First-principles data

When Zn<sub>2</sub>GaO<sub>2</sub>N [Cmc2<sub>1</sub>, #36] is calculated with HSE06, the calculated bandgap energy is 2.64 eV.